KLuW2O8 (C2/c) by BEEF-vdW => unit-cell volume 650.9 Å³, number of formula units Z 4
monoclinic Al2Sc3N5 (C2/m) by PBEsol => unit-cell volume 203.1 Å³, number of atoms in the cell 20
Li2Mg3Ti5O3N5F2 (P4/mmm) by r²SCAN => unit-cell volume 184.8 Å³, number of formula units Z 1, volume per atom 9.240 Å³
tetragonal CaAg2GaS4 (I-42m) by vdW-DF3-opt2 => unit-cell volume (16 atoms) 329.5 Å³
monoclinic K3RbIn2Sb2 (Pm) by PBEsol => unit-cell volume 292.1 Å³, number of atoms in the cell 8
monoclinic Ba5N2S2 (C2/m) by mBEEF => unit-cell volume (18 atoms) 543.2 Å³
monoclinic HfPd6Au2 (C2/m) by r²SCAN => unit-cell volume (18 atoms) 286.2 Å³
CaPtRh2O6 (C2/m) by r²SCAN => unit-cell volume 259.8 Å³, number of atoms in the cell 20
calcium-ferrite-type CaGa2O4 by r²SCAN => unit-cell volume 288.1 Å³, number of atoms in the cell 28, volume per atom 10.29 Å³
monoclinic MgBe2(PO4)2 (C2/c) by r²SCAN => unit-cell volume (52 atoms) 570.4 Å³
tetragonal HfZrSi2O8 (I-4m2) by MACE-MPA-0 (machine-learned potential) => unit-cell volume (24 atoms) 268.3 Å³, volume per atom 11.18 Å³
trigonal MgHfN2 (P3m1) by HISS => unit-cell volume 49.25 Å³, number of atoms in the cell 4
monoclinic Sn2Se3Te (Cc) by rev-vdW-DF2 => unit-cell volume 662.7 Å³, number of atoms in the cell 24, volume per atom 27.61 Å³
pyrochlore Ir2Pb2O7 by PET-OMat-S+D3(BJ) (machine-learned potential) => unit-cell volume 1109 Å³, number of atoms in the cell 88
IrPt (P4/mmm) by PBE => unit-cell volume 30.10 Å³, number of formula units Z 1
Li3PSe4 (P-43m) by PBEsol => unit-cell volume (8 atoms) 241.6 Å³
orthorhombic PbVO3Cl (Pnma) by r2SCAN+rVV10 => unit-cell volume (Z = 4) 373.2 Å³, volume per atom 15.55 Å³
orthorhombic MgAgZn2S4 (Ama2) by PBEsol => unit-cell volume (Z = 4) 662.2 Å³
orthorhombic Ta2NbHfN4 (Pmm2) by PET-OMat-S (machine-learned potential) => unit-cell volume (Z = 1) 89.54 Å³, volume per atom 11.19 Å³
tetragonal K2PdBr4 (P4/mmm) by PBEsol => unit-cell volume (7 atoms) 231.9 Å³, volume per atom 33.13 Å³
HfZrTiGeO8 (P222) by PBEsol+U => unit-cell volume 123.8 Å³, number of formula units Z 1
orthorhombic Fe5Al6 (Immm) by MACE-MPA-0 (machine-learned potential) => unit-cell volume 278.0 Å³, number of atoms in the cell 22
monoclinic Y2Ti3B2 (P2/m) by r²SCAN => unit-cell volume 1260 Å³, number of formula units Z 10
tetragonal CsMgAgTe2 (I-4m2) by PET-OMAD-S+D3(BJ) (machine-learned potential) => unit-cell volume 297.0 Å³, number of atoms in the cell 10